Simulation summary

MnO56P16W7 in P-1; r2SCAN+U; unit cell volume: 1052 Å³; number of atoms in the cell: 80; volume per atom: 13.15 Å³